Compound  Space group  Method  BH_max limit [kJ/m³]  Magnetic polarization J (spin only) [T]
CrCoP2  Pmn21  r2SCAN+SOC  52  0.51